Calculated properties

formula, space group, system, method, remark, result
In3BiTe, P21/m, -, G0W0 from HSE06 with spin-orbit coupling, -, inversion energy by G0W0 (negative if inverted) 0.24 eV; margin of the class by G0W0 0.24 eV; lasting inversion energy by G0W0 0.24 eV
NiCoRhO4, P4122, T/K = 300, r2SCAN+U, -, frequency below which heat is carried (50%) 68 cm-1; frequency below which heat is carried (90%) 140 cm-1
Mn15ReN16, Im-3m, -, DFT-r2SCAN, -, density 6.91 g/cm³; energy above competing phases 48 meV/atom; cohesive energy 4.65 eV/atom; states at Fermi level 0.34 per eV per atom
Fe0.25Mn0.75Pd, P4/mmm, random alloy, DFT-r2SCAN, -, formation energy -0.39 eV per atom
NaRhGeO4, Imma, -, DFT-r2SCAN, -, hole mass (along b) 1.9 m_e; hole mass (along a) 4.0 m_e
CuSO4, P21/m, -, r2SCAN+rVV10, -, elastic constant (C11) 88.8 GPa; elastic constant (C12) 24.5 GPa; elastic constant (C13) 7.9 GPa; elastic constant (C22) 58.8 GPa; elastic constant (C23) 11.8 GPa; elastic constant (C33) 37.3 GPa
ScPSe3S, P-1, -, r2SCAN+rVV10 shifted to the HSE06 gap, -, calculated onset above band gap 0.13 eV; onset of direct absorption at 10 per μm 2.88 eV; direct absorption at 589 nm 0.52 per μm; efficiency of an ideal solar cell 0.5 μm thick by direct absorption 18.0 %
Fe3Co4Pt, P4/mmm, -, DFT-r2SCAN, -, unscreened plasma energy of free electrons 6.01 eV; least unscreened plasma energy over polarisations 5.95 eV; lowest plasmon 14.55 eV; plasmonic quality −ε1/ε2 at 633 nm 0.25; sunlight absorbed by an opaque piece 35 %; daylight through a 10 nm film 21 %
LiEu2Al(CN2)4, C2/c, -, DFT-r2SCAN, -, energy above hull 7 meV/atom; cohesive energy 5.68 eV/atom; density 3.73 g/cm³
Ni15Al4As, P4/mmm, -, DFT-r2SCAN, -, shear modulus 101 GPa; Young's modulus 260 GPa; Poisson ratio 0.29; density 8.03 g/cm³; hydrostatic bulk modulus 203 GPa; universal anisotropy index 0.79
V2SiO5, Fddd, temperature: 600, DFT-HSE06, without scattering by spins, lattice thermal conductivity in its best direction at 600 K by the Boltzmann equation in HSE06 9.67 W/(m K); mean lattice thermal conductivity with one isotope of each element at 600 K by the Boltzmann equation in HSE06 7.66 W/(m K); lattice thermal conductivity along a at 600 K by the Boltzmann equation in HSE06 9.67 W/(m K); lattice thermal conductivity along b at 600 K by the Boltzmann equation in HSE06 9.09 W/(m K); lattice thermal conductivity along c at 600 K by the Boltzmann equation in HSE06 4.19 W/(m K)
Sr4PdTi3O12, P-1, valence-band holes, r2SCAN + SOC, "The undoped crystal's own electrons and holes change the coefficient by 10 μV/K or more up to 10¹⁹ per cm³ at 900 K, and the second set's often at heavier doping and lower temperature too. Those values hang on the gap, and on giving electrons and holes the same relaxation time. r2SCAN usually makes a gap too narrow", Seebeck coefficient at 300 K (doping 1e+18 per cm³) 753 μV/K; Seebeck coefficient at 300 K (doping 1e+19 per cm³) 555 μV/K; Seebeck coefficient at 300 K (doping 1e+20 per cm³) 355 μV/K; Seebeck coefficient at 300 K (doping 1e+21 per cm³) 152 μV/K
Heusler YPd2Bi, -, -, DFT-r2SCAN, -, density of states within about 0.4 eV of the Fermi level 0.301 states/eV per atom
sillimanite (Al2SiO5), Pnma, "Mg on Al's site, site 4a at 0 0 0", r2SCAN with HSE06 band edges, further charges may be stable, zero phonon line (electron capture at charge 0) 4.99 eV; relaxation energy (electron capture at charge 0) 1.63 eV; mean phonon energy (electron capture at charge 0) 68 meV; lower bound on the Huang Rhys factor (electron capture at charge 0) 23.9; classical barrier to nonradiative capture (electron capture at charge 0) 1.74 eV; emission peak if radiative (electron capture at charge 0) 3.37 eV
LaRhSi, Pnma, -, DFT-r2SCAN, -, colour CIELAB (L*) 75; colour CIELAB (a*) -3; colour CIELAB (b*) -2; colour CIELAB (C*) 4
TlPbTiBr6, P1, -, r2SCAN+U+rVV10, -, magnetisation 0.042 T